crystal; space group; method; result
Cr1 Tc2 W1; Fm-3m; r2SCAN; unit cell volume (Z = 4) 230.9 Å³
Br4 Cd1 Na2; Cmmm; r2SCAN; "cell volume V 410.6 Å³; number of formula units Z 2; volume per atom 29.33 Å³"
Co8 Gd1 P5; Pmmn; PBE+U; "volume of the conventional unit cell 338.2 Å³; number of formula units Z 2; volume per atom 12.08 Å³"
Nb1 Pt1 Ti2; Ama2; HSE06; "cell volume V 258.6 Å³; number of formula units Z 4; volume per atom 16.16 Å³"
strontium nitride hydride; R-3m; r2SCAN; "unit cell volume (hexagonal axes) 237.5 Å³; number of formula units Z 3"
Cu2Zn3O5; R3m; HSE06; unit cell volume (hexagonal axes, Z = 3) 351.7 Å³
Ba3 Br3 P1; P2_1/m; r2SCAN; "conventional cell volume (14 atoms) 553.3 Å³; volume per atom 39.52 Å³"
Al3PAs2; Imm2; PBE; cell volume V (12 atoms) 271.9 Å³
Pt1 Si4; P4/nbm; PET-OMat-S (machine-learned potential); "cell volume 153.8 Å³; number of atoms in the cell 10"
In5 Pd1 Y3; P-62m; MACE-MPA-0 (machine-learned potential); cell volume V (Z = 1) 221.2 Å³
malayaite (CaSnSiO5); -; B3LYP; "cell volume (32 atoms) 403.5 Å³; volume per atom 12.61 Å³"
N3 Nb1 Zr2; C2/c; MACE-MPA-0 (machine-learned potential); "volume of the conventional unit cell 284.2 Å³; number of formula units Z 4"